Calculated properties

[r²SCAN] Ca3Zn3Te2O12 (space group Ia-3d), at 600 K: median free path (heat carriers) = 30 nm, median speed (heat carriers) = 3.2 km/s, median lifetime (heat carriers) = 8.6 ps
[r2SCAN+rVV10] GdUH2I4 (space group P-6m2), calculated at 300 K: median free path (heat carriers) = 38 nm, median speed (heat carriers) = 1.7 km/s, median lifetime (heat carriers) = 21 ps
[r²SCAN] Ca2ScSbO6 (space group P21/c), at 300 K: median free path (heat carriers) = 44 nm, median speed (heat carriers) = 3.9 km/s, median lifetime (heat carriers) = 9.1 ps
[r²SCAN] KPrO2 (space group R-3m), at 600 K: median free path (heat carriers) = 8.6 nm, median speed (heat carriers) = 3.0 km/s, median lifetime (heat carriers) = 2.8 ps